Simulation summary

When Nb5Se2S2 (C2/m, No. 12) is calculated with r2SCAN+rVV10, the volume of the unit cell (18 atoms) is 321.1 Å³ and the volume per atom is 17.84 Å³. We ran r2SCAN+rVV10 on CaLaN (F-43m, No. 216) and found that its cell volume is 1155 Å³ and its number of atoms in the cell is 48. We ran DFT-r2SCAN on InGa18AlN20 (Pmm2) and found that its unit cell volume is 460.4 Å³, its number of atoms in the cell is 40 and its volume per atom is 11.51 Å³. We ran PBE+U on CdMn3Ru4O12 (Im-3) and found that its unit cell volume is 437.6 Å³ and its number of atoms in the cell is 40. We ran r2SCAN+D3(BJ) on AlTeF (P-1) and found that its volume of the conventional unit cell (6 atoms) is 136.5 Å³ and its volume per atom is 22.75 Å³. When Zr2WC3 (I4/mmm, No. 139) is calculated with DFT-PBE, the cell volume is 143.8 Å³ and the number of formula units Z is 2. We ran DFT-r2SCAN on Ag3SF2 (Immm, No. 71) and found that its conventional cell volume (Z = 2) is 190.9 Å³ and its volume per atom is 15.91 Å³. When RbUO3 (Pm-3m, No. 221) is calculated with DFT-r2SCAN, the conventional cell volume is 81.30 Å³, the number of atoms in the cell is 5 and the volume per atom is 16.26 Å³. We ran r2SCAN+U on CsNiInF6 (Imma, No. 74) and found that its conventional cell volume is 610.6 Å³ and its number of formula units Z is 4. We ran DFT-r2SCAN on Y2CrZnC (P4/mmm, No. 123) and found that its conventional cell volume is 96.85 Å³ and its number of formula units Z is 1. We ran DFT-PBEsol on CaBiS2Cl (C2/m, No. 12) and found that its cell volume V is 513.9 Å³ and its number of formula units Z is 4. We ran DFT-r2SCAN on Pt3BiSbSe2 (C2/m) and found that its conventional cell volume is 619.4 Å³ and its number of formula units Z is 4. When Sr2HfTiO6 (Pmm2) is calculated with DFT-PBE, the conventional cell volume is 134.5 Å³ and the number of formula units Z is 1. We ran DFT-r2SCAN on Ca4GdSe5 (I4/mmm, No. 139) and found that its unit cell volume (Z = 2) is 514.2 Å³ and its volume per atom is 25.71 Å³. We ran DFT-PBEsol on hcp elemental cadmium and found that its volume of the unit cell is 41.99 Å³ and its number of atoms in the cell is 2. When SrNi2Ga2 (I4/mmm, No. 139) is calculated with MACE-MPA-0 (machine-learned potential), the unit cell volume is 189.9 Å³ and the number of formula units Z is 2. When SrCuTeF (P4/nmm, No. 129) is calculated with r2SCAN+rVV10, the unit cell volume is 162.3 Å³ and the number of formula units Z is 2. We ran optB88-vdW on CdNbPt2 (P4/mmm) and found that its cell volume V is 68.31 Å³, its number of formula units Z is 1 and its volume per atom is 17.08 Å³. When TaCrMn (Imma, No. 74) is calculated with DFT-PBEsol, the unit cell volume is 157.1 Å³ and the number of formula units Z is 4. We ran DFT-PBEsol on Sr2MgAg (P4mm, No. 99) and found that its cell volume (4 atoms) is 128.5 Å³. We ran DFT-PBE on Cs2Tl3Bi3 (R3m, No. 160) and found that its volume of the conventional unit cell (hexagonal axes) is 1031 Å³, its number of atoms in the cell is 24 and its volume per atom is 42.97 Å³. When Nb4GaC2P (P-6m2, No. 187) is calculated with DFT-r2SCAN, the volume of the conventional unit cell (Z = 1) is 112.7 Å³ and the volume per atom is 14.09 Å³. When WCo4Ga3 (P4/mmm) is calculated with DFT-PBEsol, the cell volume (Z = 1) is 93.83 Å³. When SnGe5Si (R-3m, No. 166) is calculated with DFT-r2SCAN, the unit cell volume (hexagonal axes, 42 atoms) is 1013 Å³.